Within DFT-r2SCAN, Pd7InSb2 (I4/mmm) is found to have a unit cell volume of 358.4 Å³ and a number of formula units Z of 2. CdSiTeO6 (P312) was studied in BEEF-vdW, where its unit-cell volume equals 107.7 Å³ and its number of formula units Z equals 1. Within DFT-r2SCAN, hexagonal ScAlCO (P63mc, #186) is found to have a cell volume V of 92.80 Å³, a number of atoms in the cell of 8 and a volume per atom of 11.60 Å³. orthorhombic TiSe5 (Cmcm, #63) was studied in rev-vdW-DF2, where its unit cell volume equals 581.1 Å³ and its number of atoms in the cell equals 24. Within optB88-vdW, calomel (mercury monochloride) is found to have a unit cell volume (8 atoms) of 224.8 Å³ and a volume per atom of 28.10 Å³. InSnF3 (Cmc21) was studied in r²SCAN+rVV10, where its unit-cell volume equals 365.8 Å³, its number of formula units Z equals 4 and its volume per atom equals 18.29 Å³. Within r²SCAN+rVV10, orthorhombic Zr2I5Cl (Amm2, #38) is found to have a cell volume V (16 atoms) of 594.2 Å³. Within r²SCAN+rVV10, orthorhombic MnPt3O6 (Cmmm, #65) (remark: not the ground state) is found to have a cell volume V (20 atoms) of 226.1 Å³. Within DFT-r2SCAN, Ba2Sr4La3W6N18 (Immm) is found to have a volume of the conventional unit cell (Z = 2) of 997.3 Å³. rhombohedral Sr2CuAl (R3m, #160) was studied in OFR2, where its unit cell volume (hexagonal axes, Z = 3) equals 400.5 Å³ and its volume per atom equals 33.37 Å³. Within PET-OMAD-S (machine-learned potential), trigonal CaZn2O3 (P31m, #157) is found to have a unit cell volume of 160.8 Å³ and a number of atoms in the cell of 12. orthorhombic Mg2SiTe4 (Pnma, #62) was studied in DFT-r2SCAN, where its conventional cell volume equals 847.0 Å³ and its number of formula units Z equals 4. monoclinic Rb6UMo4O18 (C2/c, #15) was studied in DFT-r2SCAN, where its unit-cell volume (Z = 4) equals 2211 Å³. Within DFT-HSE06, rhombohedral Li3BiS3 (R-3, #148) is found to have a unit-cell volume (hexagonal axes) of 854.3 Å³ and a number of formula units Z of 6. orthorhombic RbErSbF7 (Cmcm, #63) was studied in r²SCAN+rVV10, where its unit-cell volume equals 681.6 Å³ and its number of formula units Z equals 4. tetragonal MoNiSi2 (P4/nmm, #129) was studied in PET-OMAD-S (machine-learned potential), where its volume of the unit cell equals 102.4 Å³ and its number of atoms in the cell equals 8. monoclinic La2CoFeO6 (C2/m, #12) was studied in r²SCAN+U, where its cell volume (Z = 2) equals 237.8 Å³. β-cadmium indium selenide (I-4, #82) was studied in DFT-r2SCAN, where its conventional cell volume equals 411.6 Å³ and its number of atoms in the cell equals 14. Within r²SCAN+U, monoclinic HeCo2F6 (C2, #5) is found to have a unit-cell volume (18 atoms) of 220.5 Å³. Within DFT-PBEsol, Cr3AlC2 MAX phase (P63/mmc) is found to have a unit cell volume of 120.5 Å³, a number of atoms in the cell of 12 and a volume per atom of 10.04 Å³. monoclinic Nb6C2O3N (Cm, #8) was studied in MACE-MPA-0 (machine-learned potential) (remark: doubtful: it relaxed to a cell whose proportions differ from the given one's by over 8%), where its cell volume V equals 277.9 Å³, its number of atoms in the cell equals 24 and its volume per atom equals 11.58 Å³. Within DFT-PBEsol, scheelite-type HfSiO4 (I41/a) is found to have a unit cell volume of 232.0 Å³ and a number of formula units Z of 4. hexagonal InGa2Sb3 (P63mc, #186) was studied in PET-OMat-S+D3(BJ) (machine-learned potential), where its cell volume V (Z = 2) equals 370.8 Å³. Within DFT (LDA), orthorhombic TiSnO4 (Cmmm, #65) is found to have a cell volume (12 atoms) of 131.3 Å³ and a volume per atom of 10.94 Å³.